Calculated properties

Cu2MnPt2 (R-3m) | r2SCAN+rVV10 (remark: not the ground state) | total magnetic moment 4.01 μB/formula unit
CoFe (Cmmm) | DFT (LDA) | total magnetic moment 4.41 μB/formula unit